When L12 CrPd3 is calculated with DFT-r2SCAN, the Bader volume averaged over Cr sites is 10.7 Å^3 and the Bader volume averaged over Pd sites is 16.1 Å^3.
When Ti4TaRh3 (P4/mmm) is calculated with DFT-r2SCAN, the Bader volume averaged over Ti sites is 10.1 Å^3, the Bader volume averaged over Ta sites is 21.7 Å^3 and the Bader volume averaged over Rh sites is 20.3 Å^3.
We ran DFT-r2SCAN on PrRh2Sn4 (Pnma) and found that its Bader volume averaged over Pr sites is 20.8 Å^3, its Bader volume averaged over Rh sites is 21.2 Å^3 and its Bader volume averaged over Sn sites is 21.9 Å^3.
When KPbSnBr6 (P-31c) is calculated with r2SCAN+rVV10, the Bader volume averaged over K sites is 22.3 Å^3, the Bader volume averaged over Pb sites is 25.6 Å^3, the Bader volume averaged over Sn sites is 18.6 Å^3 and the Bader volume averaged over Br sites is 42.2 Å^3.
When C17H20N2O (P1) is calculated with r2SCAN+rVV10, the Bader volume averaged over C sites is 10.0 Å^3, the Bader volume averaged over H sites is 6.5 Å^3, the Bader volume averaged over O sites is 16.5 Å^3 and the Bader volume averaged over N sites is 12.2 Å^3.
We ran DFT-r2SCAN on FeNi3Pt4 (I4/mmm) and found that its Bader volume averaged over Fe sites is 9.3 Å^3, its Bader volume averaged over Ni sites is 10.1 Å^3 and its Bader volume averaged over Pt sites is 16.7 Å^3.
We ran r2SCAN+rVV10 on C15H21NO3 (P21) and found that its Bader volume averaged over C sites is 8.5 Å^3, its Bader volume averaged over H sites is 6.5 Å^3, its Bader volume averaged over O sites is 14.0 Å^3 and its Bader volume averaged over N sites is 11.4 Å^3.
When RhInGa2 (Cmcm) is calculated with DFT-r2SCAN, the Bader volume averaged over Rh sites is 19.0 Å^3, the Bader volume averaged over In sites is 18.4 Å^3 and the Bader volume averaged over Ga sites is 15.9 Å^3.